| formula | space group | functional | result |
|---|---|---|---|
| LiHoP4O12 | C2/c | r2SCAN | mean on-site force constant Φii of Li 66 N/m; mean on-site force constant Φii of Ho 214 N/m; mean on-site force constant Φii of P 1046 N/m; mean on-site force constant Φii of O 397 N/m |
| orthorhombic B3 F3 Li2 O4 | P212121 | r2SCAN | mean on-site force constant Φii of Li 70 N/m; mean on-site force constant Φii of B 606 N/m; mean on-site force constant Φii of O 459 N/m; mean on-site force constant Φii of F 199 N/m |
| trigonal S1 Se1 Zr1 | P3m1 | r2SCAN+rVV10 | mean on-site force constant Φii of Zr 162 N/m; mean on-site force constant Φii of Se 118 N/m; mean on-site force constant Φii of S 123 N/m |
| orthorhombic Ag1 La2 S5 Y1 | Cmc21 | r2SCAN | mean on-site force constant Φii of Ag 71 N/m; mean on-site force constant Φii of La 99 N/m; mean on-site force constant Φii of Y 133 N/m; mean on-site force constant Φii of S 101 N/m |
| cubic P1 Rh1 Te1 | P213 | r2SCAN | mean on-site force constant Φii of Rh 239 N/m; mean on-site force constant Φii of P 193 N/m; mean on-site force constant Φii of Te 214 N/m |
| orthorhombic Au1 Na1 O2 | Cmcm | r2SCAN | mean on-site force constant Φii of Na 43 N/m; mean on-site force constant Φii of Au 483 N/m; mean on-site force constant Φii of O 210 N/m |
| monoclinic Ba3 Cu2 O10 Pt1 Y2 | C2/m | r2SCAN | mean on-site force constant Φii of Ba 104 N/m; mean on-site force constant Φii of Y 227 N/m; mean on-site force constant Φii of Cu 204 N/m; mean on-site force constant Φii of Pt 709 N/m; mean on-site force constant Φii of O 163 N/m |
| AuTaS2 | P-6m2 | r2SCAN | mean on-site force constant Φii of Au 99 N/m; mean on-site force constant Φii of Ta 347 N/m; mean on-site force constant Φii of S 240 N/m |
| rhombohedral Al1 In2 Mo1 O6 | R3 | r2SCAN+U | mean on-site force constant Φii of In 266 N/m; mean on-site force constant Φii of Al 258 N/m; mean on-site force constant Φii of Mo 385 N/m; mean on-site force constant Φii of O 215 N/m |
| monoclinic Ag1 O8 P2 Sr2 | C2/m | r2SCAN | mean on-site force constant Φii of Ag 221 N/m; mean on-site force constant Φii of Sr 100 N/m; mean on-site force constant Φii of P 981 N/m; mean on-site force constant Φii of O 316 N/m |
| orthorhombic In2 O5 Sn1 | Pnma | r2SCAN | mean on-site force constant Φii of In 205 N/m; mean on-site force constant Φii of Sn 498 N/m; mean on-site force constant Φii of O 210 N/m |
| orthorhombic Cu1 Ga1 S2 | Pmn21 | r2SCAN | mean on-site force constant Φii of Cu 68 N/m; mean on-site force constant Φii of Ga 162 N/m; mean on-site force constant Φii of S 158 N/m |
| monoclinic B1 Li1 O5 U1 | P21/c | r2SCAN | mean on-site force constant Φii of Li 53 N/m; mean on-site force constant Φii of U 736 N/m; mean on-site force constant Φii of B 599 N/m; mean on-site force constant Φii of O 281 N/m |
| tetragonal Na3SbS4 | - | r2SCAN | mean on-site force constant Φii of Na 24 N/m; mean on-site force constant Φii of Sb 317 N/m; mean on-site force constant Φii of S 104 N/m |